Simulation summary

[r2SCAN] Rb1 Sb2(110) (space group C2/m), slab thickness = 4.0 Å: work function = 3.3 eV
[r2SCAN] YIn5AlN7 (space group R3m), +1% biaxial strain in the (0001) plane: volume = 13 Å³/atom
[r²SCAN+rVV10] MgAl2Te4 (space group I-42m): nearest neighbours (Al–Te) = 2.64 Å, nearest neighbours (Mg–Te) = 2.78 Å
[r²SCAN with HSE06 band edges] beta-NaBH4 (space group P4_2/nmc), Si_B center: unpaired electrons (charge +1) = 0.00, unpaired electrons (charge 0) = 1, unpaired electrons (charge -1) = 0.00
[r²SCAN+U and HSE06] CoTi3Sn2(PO4)6 (space group P1): electronic permittivity = 3.45, ionic permittivity = 8.98, refractive index = 1.86, birefringence = 0.032, reflectance below the gap = 0.090, electronic polarisability = 50.4 Å³ per formula unit
[r²SCAN+U+rVV10] Cl7 Fe1 S1 (space group P2_1/c): mean Bader charge (Fe) = 1.61 e, mean Bader charge (S) = 0.97 e, mean Bader charge (Cl) = -0.37 e
[r²SCAN+SOC] 4H-SnS2, conduction electrons: Seebeck coefficient at 600 K (doping 1e+18 per cm³) = -585 μV/K, Seebeck coefficient at 600 K (doping 1e+19 per cm³) = -388 μV/K, Seebeck coefficient at 600 K (doping 1e+20 per cm³) = -200 μV/K, Seebeck coefficient at 600 K (doping 1e+21 per cm³) = -74 μV/K
[r²SCAN+rVV10] Cr1 Fr4 Te4 (space group I-42m): energy above hull = 63 meV/atom, density = 5.43 g/cm³, formation energy with spin-orbit coupling = -0.903 eV/atom
[MS-PBEl] YCoAl2 (space group Cmcm): calculated band gap = 0.0 eV
[r2SCAN] Cu1 Ge2 In3 La3 (space group P-62m): plasma frequency = 2.66 eV, rms Fermi velocity = 3.45 ×10⁵ m/s, resistivity times mean free path = 26.1 ×10⁻¹⁶ Ω m², lowest plasma frequency = 2.59 eV, highest plasma frequency = 2.69 eV, resistivity times mean free path along best axis = 25.1 ×10⁻¹⁶ Ω m²
[r2SCAN] Al2 In2 Mg7 (space group C2/m): quadrupole coupling size (Al) = 4.40 MHz, highest NQR line (Al) = 1.32 MHz
[vdW-DF-cx] Ga1 Si1 Ti4 (space group I422): density of states within about 0.2 eV of the Fermi level = 0.883 states/eV per atom